crystal & space group & method & remark & magnetic moment [μB per formula unit] \\
\hline
HgMoO4 & I41/a & r2SCAN+U & - & 0.00 \\
Li5Ni4AlO10 & P1 & r2SCAN+U & - & 0.00 \\
lithium copper fluoride Li$_{3}$CuF$_{6}$ & R-3, No. 148 & r2SCAN+U+rVV10 & the magnetic order is undecided & 0.00 \\
Nd$_{3}$O$_{14}$PbSn$_{3}$Ta & C2/c, No. 15 & DFT-r2SCAN & 4f moments left out & 0.00 \\
barium strontium oxide BaSr$_{4}$O$_{5}$ & R-3m, No. 166 & r2SCAN+rVV10 & - & 0.00 \\
cobalt gallium carbide Co$_{5}$Ga$_{2}$C & Cmmm, No. 65 & DFT-r2SCAN & the magnetic order is undecided & 1.91 \\
AlVMoO7 & Pnma & DFT-r2SCAN & the magnetic order is undecided & 0.00 \\
Pa-Ni-Sn compound PaNiSn & F-43m, No. 216 & DFT-r2SCAN & - & 0.84 \\
Co-Ni compound CoNi$_{3}$ & R-3m, No. 166 & WC & - & 3.43 \\
cobalt manganese germanide Co$_{2}$MnGe & Fm-3m, No. 225 & PBE+D3 & - & 5.0 \\
Co-Pt-Al compound Co$_{3}$PtAl$_{4}$ & Im-3m, No. 229 & DFT-PBEsol & another spin order may be lower & 1.30 \\
AsBiO$_{4}$ & P4/nbm, No. 125 & DFT-r2SCAN & - & 0.00 \\
Sr2RuMnO6 & I4/m & PBE+U & other calculations of this phase find no net moment & 1.3 \\
Ta2FeCoGeSb & I212121 & r2SCAN+rVV10 & - & 0.00 \\
Ti-Co-Cu compound Ti$_{2}$CoCu & P4/mmm, No. 123 & BLYP & - & 0.24 \\
rubidium lithium oxide RbLiO & Pnma, No. 62 & DFT-PBE & - & 0.00 \\
Hf7ZrO16 & P1 & DFT-r2SCAN & - & 0.00 \\
europium iodide EuI$_{2}$ & Pnma, No. 62 & DFT-HSE06 & - & 7.00 \\
VWN2Se2 & P4/mmm & DFT-PBEsol & another spin order may be lower & 1.13 \\
spinel Cr$_{2}$FeS$_{4}$ & Fd-3m, No. 227 & OFR2 & - & 2.00 \\
Y2Ir3Si5 & Ibam & DFT-PBE & - & 0.00 \\
GeLi$_{2}$Te$_{4}$Zn & I-4, No. 82 & r2SCAN+rVV10 & - & 0.00 \\
strontium aluminum antimonide Sr$_{3}$AlSb$_{3}$ & Cmce, No. 64 & r2SCAN+rVV10 & - & 0.00 \\
cobalt nickel boride CoNiB & Fmmm, No. 69 & DFT-r2SCAN & - & 0.00 \\
scandium chromium oxide Sc$_{3}$CrO$_{6}$ & R-3, No. 148 & DFT-r2SCAN & the magnetic order is undecided & 0.00 \\
europium iridium silicide EuIr$_{2}$Si$_{2}$ & I4/mmm, No. 139 & HSE06+D3 & - & 7.01 \\
Pt5Se4 & P21/c & DFT-r2SCAN & - & 0.00 \\
UCo & I213 & DFT-PBE & - & 0.00 \\
iron cobalt arsenide FeCoAs$_{2}$ & P2$_{1}$/m, No. 11 & DFT-r2SCAN & - & 0.00 \\
Zr-Fe-Co compound Zr$_{2}$FeCo$_{3}$ & R-3m, No. 166 & DFT-r2SCAN & - & 5.21 \\
SrHgSiS4 & I-4 & DFT-r2SCAN & - & 0.00 \\
Ba2Gd5Sb3Te4 & R-3m & DFT-r2SCAN & the magnetic order is undecided & 0.00 \\